Crystal  Symmetry  Theory  Remark  Result
ScAl₂BO₆  Pnma  r²SCAN  -  net moment 0.00 μB/formula unit
post-perovskite calcium iridate  -  optB88-vdW  in its own antiferromagnetic order  total magnetization per formula unit 0.00 μ_B
YTaPt₂Sn₂ intermetallic  I4̄2d  r²SCAN  -  magnetic moment 0.00 μB per formula unit
cryolite-type sodium hexafluorogallate  -  r²SCAN  -  total spin moment per formula unit 0.00 μB
CoPdSn₂Te₂ (cobalt palladium tin telluride)  P2₁/c  LDA  -  magnetic moment 0.00 μB per formula unit
MnFeO₄ (manganese iron oxide)  P2/c  r2SCAN+U  -  total magnetic moment 7.00 μB per formula unit
Th₄ReAu intermetallic  I422  r²SCAN  -  net moment 0.00 μB/formula unit
NdIrTe (neodymium iridium telluride)  F4̄3m  r2SCAN+rVV10  4f moments left out  total magnetic moment 0.00 μB/formula unit
Bi3InS6  P21/m  optB86b-vdW  -  net magnetic moment 0.00 μB/formula unit
Cs₂IrCl₄IBr  I4mm  SCAN+rVV10  another spin order may be lower  total magnetization per formula unit 1.00 μ_B
Cs5IrO6  C2/m  r²SCAN  -  total magnetization per formula unit 2.00 μ_B
Hf₂VSe₄Te₂  P3m1  r2SCAN+D3(BJ)  another spin order may be lower  magnetic moment 0.99 μB/formula unit
Mn3Ni3AsP2  P-6  LDA  not the ground state  total magnetic moment per formula unit 7.79 μB
C14H14CoN2O4  P-1  r2SCAN+rVV10  -  net moment per formula unit 0.00 μB
BaAg₂SiSe₄  I222  r2SCAN+rVV10  -  total magnetic moment 0.00 μB/formula unit
LiBa₂SrGaP₂H₂S  Pmm2  SCAN  -  magnetic moment 0.00 μB/formula unit
Mn₃Fe₃Si₂P  P6̄2m  r²SCAN  -  total spin moment 13.97 μB/formula unit
PtPb₄ intermetallic  P4/nbm  r²SCAN  -  net moment per formula unit 0.00 μB
Zr4C3N  R-3m  r²SCAN  -  magnetic moment 0.00 μB/formula unit
Mn2PtNi3  P2/m  r²SCAN  another spin order may be lower  net magnetic moment 9.63 μB per formula unit
La2MnGe6  Amm2  r²SCAN  -  total magnetization per formula unit 0.00 μ_B
Cs₄NiO₅ (cesium nickel oxide)  P1̄  r2SCAN+U  the magnetic order is undecided  magnetic moment 1.0 μB/formula unit
KF₃ (potassium fluoride)  P4/mbm  r²SCAN  -  total spin moment 0.00 μB/formula unit
Ca₃In₂O₄ (calcium indium oxide)  P3̄m1  r²SCAN  -  net moment per formula unit 0.00 μB